HfMnSb2 [P-3m1], dilute Co solute; r²SCAN (remark: it replaces Mn); ΔH_sol at saturation 1.30 eV; volume change -8.2 Å³ per solute atom; μ_solute 1.7 μ_B
SrRh3Sn2 [P6/mmm]; r²SCAN; principal EFG component V_zz at the Sr site 3.00 ×10²¹ V/m²; η_Q(Sr) 0.00; Sr quadrupolar coupling magnitude 22.1 MHz; maximum strontium nuclear quadrupole resonance (NQR) frequency 3.69 MHz; principal EFG component V_zz at the Rh site 5.09 ×10²¹ V/m²; η_Q(Rh) 0.31
monoclinic In2CdTe2 [P21/m, No. 11]; r²SCAN; cell length a 6.717 Å; b-axis lattice constant 4.301 Å; c-axis lattice parameter 10.98 Å; D_calc 6.323 g/cc; mean nearest-neighbour (NN) spacing 2.941 Å; β angle of the conventional unit cell 98.44 deg
orthorhombic Sr3Zn2Sn2 [Immm, No. 71], +3% (001) biaxial strain; r²SCAN; cell length a 4.739 Å; b-axis lattice constant 5.034 Å; c-axis lattice parameter 18.99 Å; D_calc 4.626 g/cc; mean nearest-neighbour (NN) spacing 2.956 Å; shortest Zn nearest-neighbour distance 2.473 Å